First-principles data

| Formula | Space group | Case | Functional | Remark | Result |
|---|---|---|---|---|---|
| Y3GaO6 | Cmc21 | - | DFT-r2SCAN | - | volumetric mass density 5.42 g cm⁻³; formation energy with respect to competing phases 1 meV atom⁻¹; cohesive energy E_c 6.67 eV/atom |
| MgZnSe2 | Pna21 | interstitial H | r²SCAN+rVV10 with HSE06 band edges | - | (+1/-1) defect level above the top of the valence band 1.70 eV; (+1/-1) defect level below the bottom of the conduction band 1.43 eV |
| HoNi10Si2 | P4/nmm | - | DFT-r2SCAN | - | unscreened Drude ħω_p 2.57 eV; minimum principal-axis bare plasma energy ħω_p,min 2.25 eV; energy of the lowest plasmon mode 15.83 eV; plasmonic figure of merit −ε′/ε″ at 633 nm 0.24; total solar absorptance of an opaque surface 36 %; visible transmittance T_vis at a film thickness of 10 nm 20 % |
| Ba5Ga5Sb | P-6m2 | - | DFT-r2SCAN | - | average volume per atom 31 Å³/atom |
| Yb4SiSe3 | Cmmm | - | SG4 | - | electronic DOS in a window of about ±0.4 eV centered on the Fermi energy 0.588 states/eV per atom |
| Al4N3P | P3m1 | at p = 12 GPa | DFT-PBEsol | - | average volume per atom 12 Å³/atom |
| Pt8Tc | I4/mmm | B interstitial | DFT-r2SCAN | - | B binding energy (one added atom) 0.04 eV; volume change on inserting one B atom 10.1 Å^3; change in total cell magnetisation on addition of one boron atom 0.37 Bohr magnetons |
| CeCu2Si2 | I4/mmm | (100) surface, 4.0 Å film | DFT-HSE06 | doubtful: it includes the strain energy of another functional's geometry | E_surf 1.7 J/m2 |